| Formula | Space group | System | expt. | Theory | Result |
|---|---|---|---|---|---|
| Ir$_{5}$La$_{2}$Ge$_{4}$ | No. 69 | - | - | r2SCAN | energy above the convex hull 71 meV atom⁻¹; cohesive energy per atom 6.09 eV per atom; density of states at the Fermi level 0.43 per eV per atom; unrenormalized Sommerfeld coefficient γ$_{0}$ 11.2 mJ/(mol K²); mass density 12.23 g cm⁻³; formation energy E$_{f}$ calculated with spin–orbit coupling (SOC) -0.704 eV per atom |
| manganese (Mn) | No. 194 | (0001) slab, 9.9 Å film | - | PBEsol+DMFT | Sommerfeld constant 4.036 mJ/(mol K²) |
| IrRhFeSc | No. 216 | - | - | r2SCAN | energy above the convex hull 76 meV atom⁻¹; cohesive energy per atom 5.92 eV per atom; density of states at the Fermi level 0.36 per eV per atom; unrenormalized Sommerfeld coefficient γ$_{0}$ 3.36 mJ/(mol K²); mass density 10.98 g cm⁻³; formation energy E$_{f}$ calculated with spin–orbit coupling (SOC) -0.592 eV per atom |
| MgSrGe$_{3}$ | No. 63 | - | - | r2SCAN | energy above the convex hull 95 meV atom⁻¹; cohesive energy per atom 3.38 eV per atom; density of states at the Fermi level 0.29 per eV per atom; unrenormalized Sommerfeld coefficient γ$_{0}$ 3.35 mJ/(mol K²); mass density 4.67 g cm⁻³ |
| SnAu$_{2}$BaGe | No. 129 | - | - | r2SCAN | energy above the convex hull 5 meV atom⁻¹; cohesive energy per atom 3.79 eV per atom; density of states at the Fermi level 0.39 per eV per atom; unrenormalized Sommerfeld coefficient γ$_{0}$ 4.65 mJ/(mol K²); mass density 9.83 g cm⁻³; formation energy E$_{f}$ calculated with spin–orbit coupling (SOC) -0.595 eV per atom |
| ZnNi$_{4}$Sc | No. 216 | - | - | r2SCAN | energy above the convex hull 0.0 meV atom⁻¹; cohesive energy per atom 4.40 eV per atom; density of states at the Fermi level 0.59 per eV per atom; unrenormalized Sommerfeld coefficient γ$_{0}$ 8.40 mJ/(mol K²); mass density 7.66 g cm⁻³ |
| AlFeGe | No. 129 | +2.25% shear strain between [110] and [001] | - | PBEsol+DMFT | Sommerfeld constant 5.010 mJ/(mol K²) |
| Rh$_{7}$La$_{2}$P$_{4}$ | No. 31 | - | - | r2SCAN | energy above the convex hull 0.0 meV atom⁻¹; cohesive energy per atom 5.67 eV per atom; density of states at the Fermi level 0.47 per eV per atom; unrenormalized Sommerfeld coefficient γ$_{0}$ 14.3 mJ/(mol K²); mass density 8.87 g cm⁻³ |
| InGaAl2Bi3As | Cm | - | - | a learned potential, harmonic, on a structure that the potential relaxed and DFT didn't | upper edge divided by lower edge of the lowest-frequency gap in the phonon spectrum computed with a machine-learning force field (1 without a gap) 1.1; MLIP zero-point energy E$_{ZPE}$ 28.2 meV atom⁻¹; MLIP vibrational entropy S$_{vib}$ at 298 K 319.2 J/(mol K) |
| GaY$_{3}$S$_{6}$ | No. 36 | - | - | r2SCAN | isochoric heat capacity C$_{V}$ at T = 50 K 53 J/(mol K); isochoric heat capacity C$_{V}$ at T = 100 K 132 J/(mol K); isochoric heat capacity C$_{V}$ at T = 200 K 205 J/(mol K); isochoric heat capacity C$_{V}$ at T = 298 K 227 J/(mol K); isochoric heat capacity C$_{V}$ at T = 600 K 244 J/(mol K); isochoric heat capacity C$_{V}$ at T = 1000 K 247 J/(mol K) |
| ZrAsO$_{4}$ | No. 8 | - | - | r2SCAN | phonon entropy S$_{ph}$(50 K) 8.4 J/(mol K); phonon entropy S$_{ph}$(100 K) 30.6 J/(mol K); phonon entropy S$_{ph}$(200 K) 78.6 J/(mol K); phonon entropy S$_{ph}$(298 K) 118.8 J/(mol K); phonon entropy S$_{ph}$(600 K) 206.4 J/(mol K); phonon entropy S$_{ph}$(1000 K) 277.8 J/(mol K) |
| titanium silicon carbide MAX phase | - | - | Sommerfeld coefficient = 6.42 mJ/(mol K²) (MAX phase, low-temperature heat capacity) | r2SCAN | Δ$_{SC}$ 0.060 meV; London length λ$_{L}$ 54 nm; SC coherence length (ξ) 1200 nm; phonon-enhanced Sommerfeld coefficient 7.2 mJ/(K² mol of formula units); N(E$_{F}$) for both spins 0.37 per eV per atom; free-carrier plasma frequency 4.3 eV |